Pt₃AuSb₈ (R3̄) / r2SCAN / shear modulus of elasticity: 55 GPa / elastic modulus: 141 GPa
BaMoON₂ (C222₁) / r2SCAN / shear modulus of elasticity: 64.4 GPa / elastic modulus: 163 GPa / Poisson coefficient: 0.27 / mass per unit volume: 6.41 g/cm^3 / B: 113 GPa / universal elastic anisotropy index: 0.34
La₂Au₂Sn (P4/mbm) / r2SCAN / shear modulus of elasticity: 25.1 GPa / elastic modulus: 67.7 GPa / Poisson coefficient: 0.35 / mass per unit volume: 9.83 g/cm^3 / B: 74.1 GPa / universal elastic anisotropy index: 0.24
CaLa4Te5 (I4/mmm) / r2SCAN+rVV10 / shear modulus of elasticity: 25.5 GPa / elastic modulus: 66.5 GPa / Poisson coefficient: 0.30 / mass per unit volume: 6.13 g/cm^3 / B: 56.6 GPa / universal elastic anisotropy index: 3.9
HgCd₂Se₃ (Cc) / r2SCAN+rVV10 / shear modulus of elasticity: 14 GPa / elastic modulus: 38 GPa
MgVPt₆ (P4/mmm) / r2SCAN / shear modulus of elasticity: 104 GPa / elastic modulus: 270 GPa / Poisson coefficient: 0.30 / mass per unit volume: 17.3 g/cm^3 / B: 231 GPa / universal elastic anisotropy index: 0.22
TiCo4Ga5 (P4/mmm) / r2SCAN / shear modulus of elasticity: 84.6 GPa / elastic modulus: 217 GPa / Poisson coefficient: 0.28 / mass per unit volume: 8.45 g/cm^3 / B: 164 GPa / universal elastic anisotropy index: 0.83
As₂TeSe₂ (R3̄m) / r2SCAN+rVV10 / shear modulus of elasticity: 25.0 GPa / elastic modulus: 62.0 GPa / Poisson coefficient: 0.24 / mass per unit volume: 5.87 g/cm^3 / B: 34.4 GPa / universal elastic anisotropy index: 1.6
Mn₂CoB₂ (Cmmm) / r2SCAN / shear modulus of elasticity: 162 GPa / elastic modulus: 391 GPa / Poisson coefficient: 0.20 / mass per unit volume: 6.89 g/cm^3 / B: 218 GPa / universal elastic anisotropy index: 0.17
BaSb2B2O7 (R32) / r2SCAN+rVV10 / shear modulus of elasticity: 38 GPa / elastic modulus: 99 GPa
MgZnO₂ (Pbam) / r2SCAN / shear modulus of elasticity: 41 GPa / elastic modulus: 111 GPa
Pb₅Ti₆SnO₁₈ (P4mm) / r2SCAN+rVV10 / shear modulus of elasticity: 47.1 GPa / elastic modulus: 119 GPa